When Si<sub>2</sub>Ge<sub>3</sub>C<sub>3</sub> (Cm) is calculated with r²SCAN, the unit cell volume is 218.2 Å³ and the number of formula units Z is 2.